Simulation summary

DFT-r2SCAN predicts that FePd2Pt2 (I4/mmm) has an average Bader volume of Fe of 9.6 Å³, an average Bader volume of Pd of 14.8 Å³ and an average Bader volume of Pt of 16.9 Å³. r2SCAN+rVV10 with HSE06 band edges gives fluorine on the tellurium site (F_Te) in Cd4TeSe2S (#121) (under the most favorable growth conditions for the defect) (remark: further charges may be stable) an energy of defect formation with the Fermi level at the gap centre of 0.83 eV. DFT-r2SCAN gives danburite (CaSi2B2O8) a modulus of elasticity in shear of 69 GPa and a modulus of elasticity in tension of 171 GPa. As measured, it has a shear modulus of 64.2 GPa (danburite, single crystal, 298 K, isotropic average). r2SCAN with HSE06 band edges gives K on Ba's site in BaSiO3 (P212121) (remark: further charges may be stable) a charge-state transition level (0/1-) referenced to the VBM of 1.45 eV and a charge-state transition level (0/1-) under the CBM of 4.93 eV. r2SCAN+rVV10 with HSE06 band edges gives cubic C(110) on top of cubic ZnSe2(110) a valence-band edge of C above that of ZnSe2 of -1.13 eV and a conduction-band edge of C above that of ZnSe2 of 2.52 eV. DFT-r2SCAN gives Cu2IrGa (P4/mmm) a resistivity × MFP, worst axis of 30.0 ×10⁻¹⁶ Ω m². DFT-r2SCAN gives Lu2NiSn6 (#65) a density of states at the Fermi level of 0.31 per eV per atom. PBE0 gives the sulfur–oxygen complex (S_O–O_i) in beta-Ga2O3 (remark: S_O–O_i(+4) can rearrange into a lower defect; S_O–O_i(+4) may not be converged; the host may rearrange around S_O–O_i(+4); S_O(+4) may not be converged; the host may rearrange around S_O(+4)) an E_bind (S_O (q = +4) + O_i (q = 0) → (S_O–O_i) (q = +4), isolated defects minus complex) of 1.08 eV.